[HSE06+D3] BiBO3 (P21/c): formation energy from the elements = -1.9 eV per atom
[DFT (PBEsol)] Ti3TaNb2Mo3Al3 (Cmm2): formation energy from the elements = -0.3 eV per atom